First-principles data

* Sc4Mg3In in R-3m: r2SCAN wavelength of the dip in reflectivity 570 nm, reflectance R(λ_dip) 53 %
* Ca3GaO (110) surface in Pm-3m, outermost layer 1.5 Ca (out of 2 Ca), subsurface CaGaO: r2SCAN WF 3.00 eV
* Rb2AmO4 in I4/mmm: r2SCAN mh* (ab plane) 3.1 m_e
* ScInSe3 in Cmc2_1: r²SCAN+rVV10 and r²SCAN Fröhlich coupling constant α for holes 1.64, hole polaron binding energy 41 meV, average energy of the polar longitudinal-optic modes 24 meV
* CaLa3Se4 in Pm-3m: r²SCAN+rVV10 free-carrier plasma energy without interband screening 4.77 eV, lowest plasmon energy 11.45 eV, fraction of incident sunlight absorbed by an opaque specimen 50 %, VLT (10 nm film) 75 %, average interband dielectric loss factor ε″ over the 800–2500 nm band 3.2
* Ag3Ni3Al in R3m, same cell size and shape as Ag3Cu3Al: PBEsol density of states N(E) averaged over approximately EF ± 0.2 eV 0.722 states/eV per atom, near-EF spin polarization -15.92 %, maximum site-projected spin moment 0.290 Bohr magnetons
* MnIn2Zr2S6 in C2/m: r2SCAN (remark: has imaginary modes; without LO-TO splitting) ω_max(Γ) 320 cm-1
* Ag2SbTe3 in Immm: r²SCAN+rVV10 imaginary part of the interband dielectric function at 3 eV 15, imaginary part of the interband dielectric function at 5 eV 4.3
* Au(111) (Fm-3m)/CaSb2O6(11-20) (P-31m): r²SCAN+rVV10 minimum distance across the interface d_min 2.15 Å, interface dipole -1.12 eV
* LaTa(PO4)2(SO4) in Cc: r²SCAN + SOC magnitude of the valence-band spin splitting 0.00 meV, spin splitting of the conduction band 3 meV
* Ca2AlSbO6 in P2_1/c: r2SCAN 46 component of the elastic stiffness tensor in Voigt notation 7.6 GPa
* Y3Al in Pm-3m, Y 3d, reference: yttrium, in space group 194: r2SCAN binding energy EB (EF = 0) 155.56 eV, core-level shift -0.24 eV, initial-state BE shift -0.13 eV, final-state part of the XPS binding energy shift -0.11 eV
* Zr2Ni2AlSb in I-42d: r2SCAN main Raman peak position 180 cm-1, area percentage of the strongest Raman peak 32, Raman scattering efficiency of the most intense mode 5300 ×10⁻⁹ per cm per sr, summed Raman efficiency ΣS_i (all peaks) 17000 ×10⁻⁹ per cm per sr, average high-frequency dielectric constant ε∞ 20.18
* RhIr in I41/amd: r2SCAN (Vxx − Vyy)/Vzz at the Rh site 0.00
* Si4C3Ge in Pmm2, at 12 GPa: HSE06 volume per atom 11.5 Å3/atom
* Zr4Ru2In5 in P2/m: r2SCAN Re(ε) at 633 nm 0.40, ε″(633 nm) 23
* Bi2RhS4 in C2/m: HSE06 calculated bandgap energy 0.19 eV
* BaTiO3 in C222_1, Rb atom occupying a Ba lattice site (site 2 of 2), 1/6 substitution: AM05 total magnetic moment per cell 0.999 Bohr magnetons, maximum site-projected spin moment 0.401 Bohr magnetons
* Tl3Br2Cl in Immm: r²SCAN+rVV10 Tl–Cl nearest-neighbor distance 3.18 Å, Tl–Br nearest-neighbor distance 3.27 Å
* GaN in P42/mnm, neutral N vacancy, 32-atom cell, Ga-rich: r2SCAN formation enthalpy 3.05 eV
* CsOsF6 in R-3, +3% uniaxial strain along [1-100], other dimensions held: r2SCAN (remark: without LO-TO splitting) ω_max(Γ) 672 cm-1
* ordered Ba0.5Sr0.5Cl2 in R-3m: SevenNet-l3i5 (machine-learned potential) bulk modulus K 31 GPa
* NbV4Mn5 in P4/mmm: r²SCAN+rVV10 (remark: doubtful: it includes the strain energy of another functional's geometry) E_f -0.13 eV per atom
* NiRhBi2 in P-3m1: r2SCAN electric field gradient Vzz at Bi 16.7 ×10²¹ V/m², (Vxx − Vyy)/Vzz at the Bi site 0.00, Bi quadrupolar coupling magnitude 171 MHz, highest zero-field quadrupole resonance frequency of the Bi nuclei 28.4 MHz
* EuHP4O12 in P-1: r2SCAN onset of opposite-spin states below the top of the valence band 0.34 eV, absolute difference between majority- and minority-spin CBM energies 3.80 eV
* Be2CdZn2S5 in R3m, at 16 GPa: PBEsol lowest zone-centre optic mode frequency (negative when imaginary) 22.66 cm-1, mean electronic dielectric constant ε∞ 6.199, directionally averaged long-wavelength refractive index 2.490, refractive index difference ne − no 0.125
* Ca3MgZn2N2As2 in Pm: PET-OMat-S (machine-learned potential) (remark: without LO-TO splitting) ω_max(Γ) 586 cm-1
* BaZnTi2N4 in P3_121: r2SCAN calculated density 5.10 g/cm3, energy above the convex hull of competing phases 200 meV/atom, atomisation energy per atom 5.10 eV per atom
* Ba3SnP3 (100) surface in P2_1/c, outermost layer half a plane of Ba, subsurface P, from the bulk band edges: r²SCAN+rVV10 surface EA 1.14 eV
* YCo2B6 in Immm: r2SCAN mean net atomic charge of Y from Bader analysis 1.79 e, mean net atomic charge of Co from Bader analysis 0.25 e, mean net atomic charge of B from Bader analysis -0.38 e
* AcMg2In2 in I4/mmm: r2SCAN Re(ε) at 633 nm -2.7, ε″(633 nm) 20
* RbAu5 in P6/mmm: r2SCAN reflectivity (450 nm) 47 %, reflectivity (550 nm) 55 %, reflectivity (633 nm) 47 %, reflectivity (650 nm) 45 %